First-principles data

compound & symmetry & case & experiment & functional & remark & result \\
\hline
NaCdInCl4 & P21/m & - & - & r²SCAN+rVV10 & - & energy above hull (E$_{hull}$) 100 meV atom⁻¹; atomization energy per atom 2.90 eV per atom; density 3.37 g/cm^3 \\
K3Mn2F7 & I4/mmm & - & - & r²SCAN with spin–orbit coupling & - & anisotropy constant K 0.032 MJ/m³; magneto-crystalline anisotropy energy E$_{MCA}$ 0.019 meV per magnetic atom \\
tetragonal Cr$_2$Pt$_9$Ag intermetallic & P4/mmm, tetragonal & - & - & r2SCAN & - & Fermi-level DOS including spin-orbit effects 1.10 per eV per atom \\
monoclinic C$_4$H$_8$Cl$_2$O$_2$Sn & P2$_1$/c, monoclinic & - & - & r²SCAN+rVV10 & - & average Bader charge of Sn 1.93 e; average Bader charge of H 0.08 e; average Bader charge of C 0.23 e; average Bader charge of O -1.28 e; average Bader charge of Cl -0.45 e \\
BaLaSn3 & Cmcm & - & - & r2SCAN & - & occupation n_5s per Sn atom 1.5; barycentre of the filled part of the Sn 5s band referenced to the Fermi energy -7.39 eV; occupation n_5p per Sn atom 3.0; barycentre of the filled part of the Sn 5p band referenced to the Fermi energy -2.34 eV \\
Sc2MgAu3 & P4/mmm & - & - & r2SCAN & - & plasma frequency 5.65 eV; r.m.s. Fermi speed 6.41 ×10⁵ m/s; figure of merit ρ$_{0λ}$ 10.7 ×10⁻¹⁶ Ω m²; smallest intraband plasma frequency 5.45 eV; largest principal plasma frequency 5.75 eV; ρ$_{0λ}$ along the best axis 10.3 ×10⁻¹⁶ Ω m² \\
monoclinic barium neodymium ruthenium oxide (Ba$_2$NdRuO$_6$) & C2/m, monoclinic & (001) surface, a half layer of Nd termination above O & - & r2SCAN & 4f levels left out & filled surface-state level above E$_v$ 0.25 eV; direction-averaged surface stress (tensile positive) 1.1 N/m \\
triclinic PbH$_4$S$_3$O$_{12}$ & P$\bar{1}$, triclinic & - & - & r²SCAN+rVV10 & - & V$_{zz}$ at the Pb nucleus -4.68 ×10²¹ V/m²; EFG asymmetry (Pb) 0.60 \\
cubic V$_3$Al intermetallic & Pm$\bar{3}$n, cubic & ε_[110] = +0.75%, uniaxial & - & PBEsol & - & volume 13.4 A^3/atom \\
tetragonal Sn$_2$Cs$_3$Br$_5$Cl$_2$ & I4/mmm, tetragonal & - & - & HSE06 & - & computed E$_g$ (direct) 1.30 eV; computed band-gap energy (incl. SOC) 1.08 eV; computed lowest direct bandgap including spin-orbit interaction 1.08 eV \\
orthorhombic ordered InAs$_{0.25}$P$_{0.75}$ & Amm2, orthorhombic & P-site Se ($\mathrm{Se_{P}}$), Wyck. 4d, x/a = 0, y/b = 0.25, z/c = 0.62 & - & r²SCAN+rVV10 with HSE06 band edges & - & (+/0) level relative to the valence band maximum 1.09 eV; (+/0) level's depth below the conduction band minimum 0.01 eV \\
CuTe contact on Si(001) & - & - & - & r2SCAN & - & interface energy per unit area 0.18 J/m2 \\
orthorhombic AgCNTe & Pnnm, orthorhombic & - & - & PET-OMat-S (machine-learned potential) & - & B$_0$ 8 GPa \\
cubic ordered Mg$_{0.125}$Zn$_{0.875}$Se & F$\bar{4}$3m, cubic & - & - & HSE06 & - & computed band-gap energy (incl. SOC) 2.35 eV \\
monoclinic sodium protactinium sulfide (Na$_2$PaS$_3$) & C2/m, monoclinic & - & - & r2SCAN & - & maximum spin moment within an atomic sphere 0.93 μ_B \\
trigonal ordered Cd$_{0.5}$Zn$_{0.5}$Se & P3m1, trigonal & - & - & r²SCAN+rVV10 & without LO-TO splitting & highest optical phonon frequency at Γ 213 cm^-1 \\
rhombohedral barium hafnium oxide (Ba$_2$Hf$_7$O$_{16}$) & R$\bar{3}$, rhombohedral & - & - & HSE06 & - & formation energy from the elements -3.53 eV per atom \\
BaAg2ThBr8 & P-1 & - & - & r²SCAN+rVV10 & - & mean Ag Bader volume 23.0 Å^3; mean Ba Bader volume 29.0 Å^3; mean Th Bader volume 21.1 Å^3; mean Br Bader volume 38.1 Å^3 \\
orthorhombic Sr$_3$Ga$_{11}$ intermetallic & Immm, orthorhombic & - & - & r2SCAN & - & hyperbolic bandwidth 0.00 eV; mean imaginary dielectric constant ε₂ due to interband transitions at wavelengths of 800 to 2500 nm 45 \\
RbTaWO6 & Ima2 & at 300 K & - & r2SCAN & - & phonon thermal conductivity in the a direction inside one 100 nm grain 2.1 W m-1 K-1; b-axis κ$_{ph}$ within one 100 nm crystallite 2.0 W m-1 K-1; lattice contribution to the thermal conductivity along c within one grain of size 100 nm 1.7 W m-1 K-1 \\
orthorhombic MgTa$_2$O$_6$ (magnesium tantalate) & Pbcn, orthorhombic & Ta interstitial ($\mathrm{Ta_{i}}$) & - & HSE06 & further charges may be stable & (3+/2+) level relative to the valence band maximum 4.43 eV; (3+/2+) level's depth below the conduction band minimum 1.33 eV \\
glassy Al$_3$NO$_3$ & - & Al-site La ($\mathrm{La_{Al}}$) & - & HSE06 & this method missed its lab check in oxides; a learned potential made the glass; only 2 of 6 sites gave a value & trap level σ over sites (vertical transition 0 → +1, energies from E$_v$) 0.07 eV; trap level σ over sites (vertical transition -1 → 0, energies from E$_v$) 0.13 eV \\
monoclinic K$_2$GeSi$_6$O$_{15}$ & Cc, monoclinic & - & - & r2SCAN & - & distance between the nearest silicon and oxygen atoms 1.58 Å; distance between the nearest germanium and oxygen atoms 1.86 Å; distance between the nearest potassium and oxygen atoms 2.66 Å \\
trigonal MnCaTeO$_6$ & P$\bar{3}$1c, trigonal & - & - & r²SCAN+U shifted to the HSE06 gap & - & direct absorption edge (α = 1 μm⁻¹) 4.36 eV; computed absorption edge offset above E$_g$ 0.05 eV; direct absorption edge (α = 10 μm⁻¹) 4.52 eV; coefficient of direct absorption for 589 nm light 0.00 per μm; theoretical maximum power conversion efficiency of a 0.5 μm thick solar cell from direct absorption 0.0 % \\
hexagonal scandium zinc sulfide (Sc$_6$ZnS$_2$) & P$\bar{6}$2m, hexagonal & P$\bar{6}$2m site ordering, fraction of unlike pairs = 67% & - & PET-OMat-S (machine-learned potential) & - & formation energy from the elements -0.77 eV per atom \\
Eu(H2PO4)2 & P1 & - & - & r²SCAN+rVV10 & - & electron band mass 0.50 m_0 \\
orthorhombic La$_6$RuAu$_5$ intermetallic & Immm, orthorhombic & - & - & r2SCAN & - & average Bader charge of La 1.41 e; average Bader charge of Ru -1.67 e; average Bader charge of Au -1.36 e \\
monoclinic cesium copper iridium sulfide (CsCuIrS$_3$) & P2$_1$/m, monoclinic & - & - & HSE06 & - & computed E$_g$ 0.00 eV \\
2H-SiC & P63mc & - & zone-centre LO phonon = 968 cm⁻¹ (2H, A1, axial optic, Raman spectroscopy); SiC (phase not stated): Debye temperature = 1150 K (300 K) & r2SCAN & - & ω$_{max}$ 979 cm^-1; ω$_{LO}$,max at Γ 979 cm^-1; phonon band center 602 cm^-1; first-moment Debye temperature 1155 K; max. phononic bandgap width 122 cm^-1; vibrational zero-point energy 111.9 meV atom⁻¹ \\
monoclinic Mg$_3$Ag$_2$Zn$_4$ intermetallic & C2/m, monoclinic & - & - & r2SCAN & - & V$_{zz}$ at the Ag nucleus -4.07 ×10²¹ V/m²; EFG asymmetry (Ag) 0.73 \\
CaMnNiP2 & I-4m2 & - & - & r²SCAN with spin–orbit coupling & - & orbital moment per Ni atom (M ∥ c) 0.009 μ_B; Ni orbital moment for magnetization along the a axis 0.001 μ_B \\
ScCu4Sn & F-43m & - & - & r2SCAN & - & L* 87; color coordinate a* 0.00; CIE b* 7; chroma (C*$_{ab}$) 7 \\